Calculated properties

HSE06 gives ZrTiBr$_{6}$ (P$\bar{1}$, triclinic) a calculated band gap of 1.54 eV.
r2SCAN predicts that Sr$_{6}$Nb$_{7}$O$_{21}$ (R$\bar{3}$, rhombohedral) has a calculated band gap of 0.00 eV.